DFT results

crystal	space group	system	theory	frequency at which the normalised accumulated lattice thermal conductivity reaches 50% [1/cm]	frequency at which the normalised accumulated lattice thermal conductivity reaches 90% [1/cm]
Dy$_{2}$OS$_{2}$	P2$_{1}$/c	calculated at 300 K	r²SCAN	44	129
U2ZrS5	Pnma	at 600 K	r²SCAN	36	103
GaDy$_{3}$S$_{6}$	Cmc2$_{1}$	calculated at 300 K	r²SCAN	38	85
CoLa$_{3}$O$_{6}$	Cmc2$_{1}$	calculated at 600 K	r²SCAN+U	45	167
MoWBa$_{2}$O$_{8}$	I$\bar{4}$	calculated at 300 K	r²SCAN	44	146
Al$_{2}$Ca$_{3}$N$_{4}$	C2/c	calculated at 600 K	r²SCAN	85	396
Gd$_{2}$MoO$_{12}$Se$_{3}$	P$\bar{1}$	calculated at 600 K	r²SCAN	42	112
Cu$_{3}$BiS$_{4}$	I$\bar{4}$2m	calculated at 300 K	r²SCAN	34	96
Al$_{2}$Ga$_{2}$GeO$_{8}$	C2/m	calculated at 600 K	r²SCAN	97	262
AlInMgS$_{4}$	I$\bar{4}$	calculated at 600 K	r²SCAN	38	73
CrSbO$_{5}$	C2/c	calculated at 600 K	r²SCAN+U	63	182
Mn$_{4}$Sr$_{7}$O$_{15}$	P2$_{1}$/c	calculated at 300 K	r²SCAN+U	51	313